* WOsSi3 (space group #107): r2SCAN unit-cell volume 132.6 Å³, number of formula units Z 2
* barium selenate (space group #216): SevenNet-l3i5 (machine-learned potential) unit-cell volume (Z = 4) 453.1 Å³
* ordered GaTe0.25Se0.25S0.5 (space group #8): r²SCAN+D3(BJ) unit-cell volume 390.6 Å³, number of atoms in the cell 16, volume per atom 24.41 Å³
* TaSn3Te8 (space group P-3m1): rev-vdW-DF2 unit-cell volume (12 atoms) 362.8 Å³
* TiCo2Al (space group #123): MACE-MPA-0 (machine-learned potential) unit-cell volume 49.81 Å³, number of formula units Z 1, volume per atom 12.45 Å³
* 1T-titanium diselenide (space group #164): r²SCAN+rVV10 unit-cell volume (Z = 1) 66.30 Å³
* Ni2CoCuIn8 (space group P422): r²SCAN+rVV10 unit-cell volume 219.7 Å³, number of atoms in the cell 12
* Sc4Au3Al (space group #166): r²SCAN+rVV10 unit-cell volume (hexagonal axes) 461.5 Å³, number of atoms in the cell 24, volume per atom 19.23 Å³
* Ca2La4PdPt5 (space group I4/mmm): HISS unit-cell volume (24 atoms) 570.3 Å³
* Pb2SnTa4O13 (space group #8): PBEsol unit-cell volume (40 atoms) 588.8 Å³
* RbMgCrBr6 (space group #149): HSE06 unit-cell volume 307.0 Å³, number of atoms in the cell 9
* PdIn (space group Pnma): HSE06 unit-cell volume 145.0 Å³, number of atoms in the cell 8